* KIBr2 [P4/mmm, No. 123]: HSE06 theoretical direct band gap 1.84 eV
* K2Au [Fm-3m, No. 225]: GGA-PBE formation enthalpy -0.19 eV per atom
* Ba3PH3 [R-3c, No. 167]: r²SCAN formation enthalpy -0.74 eV per atom
* rock-salt ScSb [Fm-3m]: r²SCAN bulk resistivity at room temperature 16.6 uOhm cm